DFT results

* orthorhombic Ba$_2$PtBi$_3$ (space group Fmmm): r²SCAN+rVV10 barium 5p occupation number per atom 6.0, DOS-weighted average of E − E$_F$ over occupied Ba 5p states -13.87 eV, platinum 5d occupation number per atom 9.3, DOS-weighted average of E − E$_F$ over occupied Pt 5d states -2.72 eV, bismuth 6s occupation number per atom 1.8, DOS-weighted average of E − E$_F$ over occupied Bi 6s states -10.82 eV
* high-temperature clinoenstatite (MgSiO3) (space group C2/c): r²SCAN dν/dP of the highest-wavenumber mode 6.6 cm-1/GPa, Gruneisen parameter of the highest phonon mode 0.72, lowest Grüneisen parameter among modes from 50 cm-1 upward -0.5, volumetric elastic modulus 118 GPa; vs measured: bulk modulus 104 GPa (clinoenstatite HP-C2/c, high-pressure phase)